MgAlCrO₄ [Imma], double counting: following, kelvin: 600 by PBEsol+DMFT at 600 K -> magnetic-ion contribution to the states at the poorer edge of the DMFT gap (0 if there is no gap or a wide band sets it) 82 %, DMFT average long-lived local moment per Cr atom 2.9 μ_B
ordered W₀.₂₅Mo₀.₇₅ [P2/m] by EAM (force field) -> compression modulus 289 GPa
L10 NiCu by DFT (PBEsol) -> lowest q = 0 optical phonon frequency ν_opt (minus sign if imaginary) 201.3 cm^-1, e-ph resistivity at 300 K (I ∥ ab) 3.970 uOhm cm, phonon contribution to the c-axis resistivity at 300 K 4.275 uOhm cm, electron-phonon coupling constant λ 0.124, electron mean free path (EMFP) at 300 K 18.97 nm
neutral VV center in 3C-SiC with three Sn cap atoms under (+2, +2, +2)% strain by r2SCAN with broken-symmetry determinants -> ΔEST (singlet minus triplet) 0.19 eV